{"formula": "VCrPt2", "sg": "P4/mmm", "xc": "PET-OMat-S (machine-learned potential)", "heat of formation [eV/atom]": -0.4}
{"formula": "LaZrPd6", "sg": "P4/mmm", "xc": "r²SCAN", "heat of formation [eV/atom]": -0.8}
{"formula": "BaGd2NiO5", "sg": "Immm", "xc": "HSE06", "heat of formation [eV/atom]": -2.9}
{"formula": "InSiS3", "sg": "C2/m", "xc": "MACE-MPA-0+D3(BJ) (machine-learned potential)", "heat of formation [eV/atom]": -0.6}